| Compound | Symmetry | Functional | Remark | Result |
|---|---|---|---|---|
| Re₂BaO₆ | Pbam | r²SCAN | - | unit cell volume 241.4 Å³; number of formula units Z 2; volume per atom 13.41 Å³ |
| TiCr3N4 | Pm-3m | r²SCAN | not the ground state | unit cell volume 73.67 Å³; number of atoms in the cell 8 |
| Nb₂SnNiO₈ | C2/m | LDA | - | unit cell volume 309.7 Å³; number of atoms in the cell 24 |
| PbAl | P4/mmm | GGA-PBE | - | unit cell volume 50.62 Å³; number of formula units Z 1 |
| NbZrSr₂O₆ | P2₁/c | GGA-PBEsol | - | unit cell volume (20 atoms) 265.6 Å³ |
| ZrSrGeO₅ | C2/c | GGA-PBEsol | - | unit cell volume (32 atoms) 448.3 Å³; volume per atom 14.01 Å³ |
| Ni₃CoFe₂ | C2 | MEAM (force field) | - | unit cell volume (12 atoms) 136.3 Å³ |
| FeLi₂O₃ | C2/c | r2SCAN+U | - | unit cell volume 199.7 Å³; number of formula units Z 4 |
| Ag₂Na₄I₅Cl | C2/m | SevenNet-l3i5 (machine-learned potential) | - | unit cell volume 765.4 Å³; number of formula units Z 2 |
| Zn₂AsI | I4̄2d | r2SCAN+rVV10 | - | unit cell volume (16 atoms) 429.0 Å³ |
| SrMg2Zn3 | Cmcm | r²SCAN | - | unit cell volume 538.8 Å³; number of formula units Z 4 |
| Cs₅F₄Br | C2/m | GGA-PBEsol | - | unit cell volume 622.0 Å³; number of formula units Z 2; volume per atom 31.10 Å³ |
| Sn₂Cu₃Ni₃ | R3m | PET-OMat-S (machine-learned potential) | - | unit cell volume (hexagonal axes, Z = 3) 326.5 Å³ |
| AlGa₂In₂N₅ | R3m | LDA | - | unit cell volume (hexagonal axes) 377.5 Å³; number of atoms in the cell 30 |
| MnO₂ | Pnnm | r²SCAN | - | unit cell volume 55.31 Å³; number of atoms in the cell 6; volume per atom 9.219 Å³ |
| Al₂BiLaO₆ | R3 | CAM-B3LYP+SOC | - | unit cell volume (hexagonal axes, Z = 3) 330.5 Å³ |